Calculated properties

1. SrMg2Ag9 (space group R-3m, rhombohedral): r2SCAN meta-GGA interband ε2 (0.5 eV) 116, interband ε2 (0.75 eV) 57, interband ε2 (1 eV) 39, interband ε2 (1.25 eV) 18, interband ε2 (1.5 eV) 11, interband ε2 (2 eV) 4.4
2. Y8GeTe4Se3 (space group R-3m, rhombohedral): r2SCAN+rVV10 interband ε2 (3 eV) 5.2, interband ε2 (5 eV) 8.6
3. Ho4Co3Ga16 (space group P4/mmm, tetragonal): r2SCAN meta-GGA interband ε2 (3 eV) 24, interband ε2 (5 eV) 8.7
4. Y2Ru2Zn2C (space group C2/m): r2SCAN meta-GGA interband ε2 (0.5 eV) 46, interband ε2 (0.75 eV) 39, interband ε2 (1 eV) 34, interband ε2 (1.25 eV) 28, interband ε2 (1.5 eV) 22, interband ε2 (2 eV) 20
5. HfNbGaC (space group P-3m1, trigonal): r2SCAN meta-GGA interband ε2 (3 eV) 16, interband ε2 (5 eV) 9.7
6. TiCoIrAl (space group F-43m, cubic): r2SCAN meta-GGA interband ε2 (0.5 eV) 28, interband ε2 (0.75 eV) 23, interband ε2 (1 eV) 14, interband ε2 (1.25 eV) 9.2, interband ε2 (1.5 eV) 12, interband ε2 (2 eV) 13
7. CeNi5 (space group P6/mmm, hexagonal): r2SCAN meta-GGA interband ε2 (3 eV) 14, interband ε2 (5 eV) 6.8
8. ZnAl2 (space group P-3m1, trigonal): r2SCAN meta-GGA interband ε2 (0.5 eV) 72, interband ε2 (0.75 eV) 60, interband ε2 (1 eV) 46, interband ε2 (1.25 eV) 37, interband ε2 (1.5 eV) 33, interband ε2 (2 eV) 25